First-principles data

* K2HI [Pnma]: r2SCAN+rVV10 V_zz(H) 0.019 ×10²¹ V/m², H quadrupolar asymmetry parameter η_Q 0.04, H NQCC (absolute value) 0.0013 MHz, highest nuclear quadrupole resonance frequency of hydrogen 0.001 MHz, V_zz(I) -2.24 ×10²¹ V/m², I quadrupolar asymmetry parameter η_Q 0.66
* Ca3SbP [Pnma]: r2SCAN+rVV10 V_zz(Sb) -4.73 ×10²¹ V/m², Sb quadrupolar asymmetry parameter η_Q 0.27, Sb NQCC (absolute value) 62.2 MHz, highest nuclear quadrupole resonance frequency of antimony 18.4 MHz, V_zz(P) -1.53 ×10²¹ V/m², P quadrupolar asymmetry parameter η_Q 0.97
* sodium chromium fluoride NaCrF6 [Pnma]: r2SCAN+U V_zz(Na) -0.49 ×10²¹ V/m², Na quadrupolar asymmetry parameter η_Q 0.74, Na NQCC (absolute value) 1.23 MHz, highest nuclear quadrupole resonance frequency of sodium 0.669 MHz, V_zz(Cr) 9.67 ×10²¹ V/m², Cr quadrupolar asymmetry parameter η_Q 0.22
* Ba-Rh-Au-In compound Ba2RhAu3In4 [P-4m2]: r²SCAN V_zz(Ba) 0.82 ×10²¹ V/m², Ba NQCC (absolute value) 4.67 MHz, highest nuclear quadrupole resonance frequency of barium 2.34 MHz, V_zz(Rh) 2.42 ×10²¹ V/m², Rh quadrupolar asymmetry parameter η_Q 0.00
* (NH4)2In2B2P4O16(OH)2 [P-1]: r²SCAN V_zz(N) -0.39 ×10²¹ V/m², N quadrupolar asymmetry parameter η_Q 0.88, N NQCC (absolute value) 0.195 MHz, highest nuclear quadrupole resonance frequency of nitrogen 0.189 MHz, V_zz(In) 2.13 ×10²¹ V/m², In quadrupolar asymmetry parameter η_Q 0.58
* CsH2BrF8 [C2/m]: r²SCAN V_zz(Cs) 6.79 ×10²¹ V/m², Cs quadrupolar asymmetry parameter η_Q 0.73, Cs NQCC (absolute value) 0.563 MHz, highest nuclear quadrupole resonance frequency of cesium 0.114 MHz, V_zz(H) 3.59 ×10²¹ V/m², H quadrupolar asymmetry parameter η_Q 0.00
* Cs2NbI4Br2 [I4/mmm]: r2SCAN+rVV10 V_zz(Br) 12.8 ×10²¹ V/m², Br quadrupolar asymmetry parameter η_Q 0.00, Br NQCC (absolute value) 95.5 MHz, highest nuclear quadrupole resonance frequency of bromine 47.7 MHz
* calcium palladium germanide CaPd2Ge [Cmcm]: r²SCAN V_zz(Ca) 2.21 ×10²¹ V/m², Ca quadrupolar asymmetry parameter η_Q 0.23, Ca NQCC (absolute value) 2.18 MHz, highest nuclear quadrupole resonance frequency of calcium 0.464 MHz, V_zz(Pd) -4.10 ×10²¹ V/m², Pd quadrupolar asymmetry parameter η_Q 0.06